Calculations on monoclinic Ta3BiN4O4 (Cm) with LDA+U yield a volume of the unit cell of 334.0 Å³ and a number of atoms in the cell of 24.
Calculations on orthorhombic Nb3Ru (Immm) with PET-MAD-S 1.6 (machine-learned potential) yield a volume of the unit cell (8 atoms) of 134.9 Å³.